Simulation summary

Task: estimate the r2SCAN+rVV10 result for Ba5Sb3Cl (space group P63/mcm).
Answer: average Bader volume of Ba 29.9 Å³, average Bader volume of Sb 54.0 Å³ and average Bader volume of Cl 29.6 Å³

Task: estimate the r2SCAN result for Th(AsO4)Br (space group C2/m).
Answer: average Bader volume of Th 18.1 Å³, average Bader volume of As 7.7 Å³, average Bader volume of O 15.8 Å³ and average Bader volume of Br 34.3 Å³

Task: estimate the r2SCAN result for Co2P (space group Fm-3m).
Answer: incompressibility 244 GPa

Q: What does r2SCAN give for an a-SiO2/mostly crystalline HfO2 interface with a 50/50 Ho/Tl mixed-oxide layer (remark: a learned potential made the glass)?
A: The threshold-voltage change (ΔVTH) is -0.807 V, the added stack thickness Δt is 2.531 Å and the (E − E_crystalline oxide) per cation is -0.308 eV.

Q: What does r2SCAN give for ScZr2Ni4Ge2Si2 (space group Immm)?
A: The Vzz at the Sc nucleus is -0.26 ×10²¹ V/m², the EFG asymmetry parameter η at the Sc site is 0.75, the size of the Sc NMR quadrupolar coupling CQ is 1.36 MHz, the position of the highest-frequency peak in the scandium NQR spectrum is 0.273 MHz, the Vzz at the Zr nucleus is -5.03 ×10²¹ V/m² and the EFG asymmetry parameter η at the Zr site is 0.73.

Q: What does r2SCAN with HSE06's shift give for amorphous Ge27Te36Se27S10 (remark: a learned potential made the glass)?
A: The refractive index at 1550 nm is 3.345.

Q: What does r2SCAN shifted to the HSE06 gap give for Rb2SOF4 (space group Cmcm)?
A: The direct optical absorption onset E_onset at 1 μm⁻¹ is 6.60 eV, the theoretical absorption onset energy minus bandgap is 0.12 eV, the direct optical absorption onset E_onset at 10 μm⁻¹ is 6.65 eV, the α_dir(589 nm) is 0.00 per μm and the η_max of an ideal 0.5 μm thick solar cell (direct transitions only) is 0.0 %.

Task: estimate the r2SCAN result for Cu3Mn3Te8 (space group R-3m).
Answer: mean atomic volume 25.2 Å³ per atom